DFT-PBEsol run on tetragonal molybdenum(IV) selenide (P42/mnm) finished: conventional cell volume (Z = 2) = 124.9 Å³
r2SCAN+rVV10 run on orthorhombic K3AuS3 (Immm) finished: unit cell volume = 742.6 Å³, number of formula units Z = 4
r2SCAN+D3(BJ) run on orthorhombic FrK4Br5 (Immm) finished: unit cell volume = 770.4 Å³, number of atoms in the cell = 20
DFT-PBEsol run on orthorhombic Ni2GeSi (Pmn21) finished: conventional cell volume = 99.70 Å³, number of atoms in the cell = 8, volume per atom = 12.46 Å³
DFT-r2SCAN run on tetragonal K2BrClF2 (I4mm) finished: unit cell volume (12 atoms) = 275.1 Å³, volume per atom = 22.92 Å³
DFT-PBEsol run on rhombohedral BaVO2 (R-3m) (remark: not the ground state) finished: volume of the conventional unit cell (hexagonal axes) = 159.9 Å³, number of formula units Z = 3
DFT-r2SCAN run on monoclinic Cr2V4S9 (C2/c) finished: volume of the unit cell (Z = 4) = 1034 Å³
DFT-PBEsol run on tetragonal CsCd4PAs2 (P4/mmm) finished: volume of the unit cell = 209.3 Å³, number of formula units Z = 1
r2SCAN+U run on orthorhombic Rb2Pu2O7 (Imma) finished: cell volume (44 atoms) = 757.2 Å³
MACE-MPA-0 (machine-learned potential) run on tetragonal BaGaSi (P4/nmm) finished: volume of the conventional unit cell = 165.1 Å³, number of atoms in the cell = 6
PET-OMAD-S (machine-learned potential) run on orthorhombic TiNb5N6 (Cmmm) finished: cell volume (24 atoms) = 248.2 Å³
DFT-r2SCAN run on calcite-type lutetium orthoborate finished: unit cell volume (hexagonal axes) = 337.8 Å³, number of formula units Z = 6